First-principles data

[DFT (r2SCAN)] Ge2ON2 (Imm2), at 300 K: lattice thermal conductivity κ_L in the a direction = 85 W m⁻¹ K⁻¹, lattice thermal conductivity κ_l in the b direction = 49 W m⁻¹ K⁻¹, lattice thermal conductivity κ_l in the c direction = 45 W m⁻¹ K⁻¹
[DFT (r2SCAN)] Hf4CuGe (I422): θ_CW = 19 K
[TPSS] tetragonal yttrium niobate (I41/a): computed E_g^dir = 4.216 eV [experiment: YNbO4 (C2/c): optical gap 4.4 eV (luminescence excitation spectrum)]
[PBEsol+SOC] AuCu3-type uranium trialuminide, +2.25% axial strain in the [001] direction (remark: not the ground state): magnetization M = 0.4 μB per atom
[HSE06+SOC] MgS0.375Se0.5625Te0.0625/Zn0.375Cd0.625Se0.9375Te0.0625 interface, pseudomorphic on InP(110): band offset CBM(Zn0.375Cd0.625Se0.9375Te0.0625) − CBM(MgS0.375Se0.5625Te0.0625) = -0.928 eV, band offset VBM(MgS0.375Se0.5625Te0.0625) − VBM(Zn0.375Cd0.625Se0.9375Te0.0625) = -0.734 eV, computed E_g(MgS0.375Se0.5625Te0.0625) = 3.208 eV, computed E_g(Zn0.375Cd0.625Se0.9375Te0.0625) = 1.546 eV
[r2SCAN with HSE06 band edges] BaGaSnH (P3m1), H self-interstitial, reservoirs: phases into which the host would decompose (remark: further charges may be stable): charge-state +1 formation energy (E_F at the VB maximum) = 0.37 eV, charge-state -1 formation energy (E_F at the VB maximum) = 1.85 eV
[DFT (r2SCAN)] PdAu6Sn (P-6m2): average interband contribution to Im(ε) in the 800–2500 nm range = 52
[DFT (r2SCAN)] CsCl-type MgRh (Pm-3m), Mg_Rh + Rh_Mg antisite pair, charge: 0: antisite pair formation energy (nearby sites) = 1.25 eV
[DFT (r2SCAN)] FeIrZn (Cmcm): plasma frequency = 2.80 eV, root-mean-square Fermi velocity = 3.00 ×10⁵ m/s, ρ_0λ product = 20.6 ×10⁻¹⁶ Ω m², ω_p,min = 2.32 eV, ω_p,max = 3.55 eV, ρ_0λ along the best axis = 13.7 ×10⁻¹⁶ Ω m²
[DFT (r2SCAN)] MnCu2Zn6 (C2/m): Mn 3d electron count per atom (filled states) = 5.8, occupied Mn 3d band center relative to the Fermi level = -3.02 eV, Cu 3d electron count per atom (filled states) = 9.8, occupied Cu 3d band center relative to the Fermi level = -3.43 eV, Zn 3d electron count per atom (filled states) = 10, occupied Zn 3d band center relative to the Fermi level = -7.88 eV
[r2SCAN+rVV10] germanium telluride (Pmmn): Ge 4s electron count per atom (filled states) = 1.9, band center ε_4s − E_VBM of occupied Ge states = -7.69 eV, Ge 4p electron count per atom (filled states) = 2.2, Te 5s electron count per atom (filled states) = 1.8, band center ε_5s − E_VBM of occupied Te states = -11.62 eV, Te 5p electron count per atom (filled states) = 4.1
[hybrid DFT (HSE06)] Ni3PtGe2 (P4mm): computed band gap = 0.0 eV
[DFT (r2SCAN)] Cu3AsS4 (P-43m), ε_biax = +3% in the (111) plane, all other strains zero: lowest q = 0 optical phonon frequency ν_opt (minus sign if imaginary) = 78.21 cm^-1
[r2SCAN+rVV10] PSe (P21/c), (10-1) surface, ending in Se over P, from the bulk band edges: conduction band minimum below the vacuum level = 3.5 eV
[DFT (LDA)] CsAg3Br6 (P1), neutral Ag interstitial, 30-atom cell, from the pure elements (remark: doubtful: it includes the strain energy of another functional's geometry): energy of formation = -0.5 eV
[r2SCAN+rVV10] C30H26Cu3N4O10 (P-1): electron effective mass at 2° from [101] = 12 m₀
[DFT-PBEsol] chromium dinitride (P63/mmc): elastic tensor component C33 = 1212 GPa, elastic tensor component C44 = 265.6 GPa, ν_VRH = 0.210, polycrystalline longitudinal sound velocity = 10.93 km s⁻¹, isotropic aggregate V_S = 6.618 km s⁻¹, elastic Debye temperature θ_D = 1105 K
[r2SCAN+U+rVV10] KAgCo2Cl6 (C2/c): mean Co spin magnetic moment including the spin polarization it induces = 3 Bohr magnetons
[DFT (LDA)] AlPO4 (P21): shear modulus G = 17 GPa, Young's modulus = 36 GPa [experiment: AlPO4 (berlinite, P3121): shear modulus 33 GPa (single crystal, 298 K, isotropic average)]
[DFT (r2SCAN)] Ge2As2O7 (P-1): electron effective mass at 4° from [101] = 1.1 m₀, electron effective mass m* along a direction tilted 26° from the reciprocal axis a* = 1.5 m₀, electron effective mass at 5° from the b axis = 4.0 m₀
[DFT (r2SCAN)] BaRhIn2 (Cmcm): superconducting gap Δ = 0.017 meV, λ_L = 60 nm, coherence length ξ = 5300 nm, phonon-enhanced Sommerfeld coefficient = 5.7 mJ/(K² mol of formula units), N(E_F) for both spins = 0.44 per eV per atom, plasma energy ħω_p = 3.9 eV
[r2SCAN+rVV10] silver(001) in contact with zirconium nitride (001) (rock salt structure): ideal work of separation = 1.67 J m-2, adhesion energy W_ad (capped at twice the metal's surface energy) = 1.67 J m-2, Young's contact angle = 73 degrees, interface distance d_int = 2.68 Å
[r2SCAN+rVV10] C12H14N6Ni (P-1): V_zz(Ni) = -5.77 ×10²¹ V/m², (V_xx − V_yy)/V_zz at the Ni site = 0.11, Ni quadrupolar coupling magnitude = 22.6 MHz, highest pure quadrupole resonance frequency of nickel = 11.3 MHz
[r2SCAN+U] Li2V18O39 (C2/m): average Bader charge of Li = 0.92 e, average Bader charge of V = 2.23 e, average Bader charge of O = -1.08 e
[r2SCAN+SOC] Pt3Bi2Se2 (I213), electrons (remark: The undoped crystal's own electrons and holes change the coefficient by 10 μV/K or more up to 10²¹ per cm³ at 300 K, up to 10²¹ at 600 K and up to 10²¹ at 900 K, and the second set's often at heavier doping and lower temperature too. Those values hang on the overlap, and on giving electrons and holes the same relaxation time. r2SCAN can close a real gap. HSE06 gives these bands no gap): maximum PF/τ at 300 K = 0.68 ×10¹⁰ W/(m K² s), maximum PF/τ at 600 K = 1.7 ×10¹⁰ W/(m K² s), maximum PF/τ at 900 K = 2.3 ×10¹⁰ W/(m K² s)
[r2SCAN+rVV10] Hf2GaGe2Te (Cmcm): ρ_calc = 10.07 g/cm³, atomisation energy per atom = 5.14 eV/atom, N(E_F) = 0.312 per eV per atom
[r2SCAN with HSE06 band edges] silver cobalt oxide (P63/mmc), Co-site Ni: photoluminescence linewidth at 300 K for recombination of a conduction-band electron with the defect in charge state +1 = 0.29 eV
[DFT (r2SCAN)] Ho2Cu(SO4)2(TeO3)2 (P-1), (010) surface, ending in O over O and Te (remark: 4f moments left out): sphere-integrated magnetic moment of the topmost copper atoms = 0.69 Bohr magnetons
[DFT (r2SCAN)] Sr2PtIrN2 (Pmmm): free-carrier plasma energy without interband screening = 5.17 eV, lowest principal unscreened plasma frequency = 1.41 eV, lowest plasmon energy = 13.51 eV, plasmonic quality factor −ε_1/ε_2 at 633 nm = 0.15, solar absorptance at zero transmittance = 46 %
[optB88-vdW] Ti3Cu4Si2 (P-62m): volume = 14 Å³/atom
[DFT (r2SCAN)] YZr2In (P4/mmm): ⟨V_Bader⟩(Y) = 17.7 Å3, ⟨V_Bader⟩(Zr) = 23.4 Å3, ⟨V_Bader⟩(In) = 32.3 Å3
[DFT-PBEsol] Ag2Ga2SeSTe2 (C2), biaxially strained by +0.5% in the (001) plane: lowest q = 0 optical phonon frequency ν_opt (minus sign if imaginary) = 27.87 cm^-1